DFT results

## orthorhombic PtCoSi [Pnma]
r²SCAN results
volumetric mass density: 12.23 g/cm^3
energy relative to competing phases: 80 meV/atom
atomization energy per atom: 5.49 eV per atom
Fermi-level density of states: 0.22 per eV per atom

## orthorhombic MgCa4Si2N6 [Fddd], magnesium-site vanadium, at the chemical potential limit most favorable to the defect
r2SCAN with HSE06 band edges results
formation energy at the VBM for charge state +2: -1.55 eV
formation energy at the VBM for charge state 0: 1.46 eV
formation energy at the VBM for charge state -1: 4.36 eV
formation energy at the VBM for charge state -2: 8.35 eV